First-principles data

Formula  Space group  System  Functional  Result
orthorhombic SnFe2CrGe2  Cmmm, no. 65  double counting: fixed, kelvin: 600  PBEsol+DMFT at 600 K with a fixed double counting, paramagnetic  paramagnet's gap by DMFT 0.0 eV; lasting local moment by DMFT 1.9 μB; instantaneous local moment by DMFT 2.66 μB
tetragonal Ti4Sb2N  I4/mmm, no. 139  double counting: fixed, kelvin: 600  PBEsol+DMFT at 600 K with a fixed double counting, paramagnetic  paramagnet's gap by DMFT 0.0 eV; mass enhancement by DMFT 1.5; electronic heat capacity coefficient γ by DMFT, per formula unit 33.9 mJ/(mol K²); paramagnet's largest lasting local moment along one axis by DMFT 0.5 μB; largest instantaneous local moment along one axis by DMFT 1.70 μB
rhombohedral FeCaO3  R3, no. 146  double counting: following, kelvin: 600  PBEsol+DMFT at 600 K, paramagnetic  paramagnet's gap by DMFT 1.5 eV; paramagnet's largest lasting local moment along one axis by DMFT 4.6 μB; largest instantaneous local moment along one axis by DMFT 4.64 μB
cubic Mn16Nb6Si7  Fm-3m, no. 225  double counting: fixed, kelvin: 600  PBEsol+DMFT at 600 K with a fixed double counting, paramagnetic  paramagnet's gap by DMFT 0.0 eV; mass enhancement by DMFT 2.8; electronic heat capacity coefficient γ by DMFT, per formula unit 243.4 mJ/(mol K²); paramagnet's largest lasting local moment along one axis by DMFT 1.6 μB; largest instantaneous local moment along one axis by DMFT 2.51 μB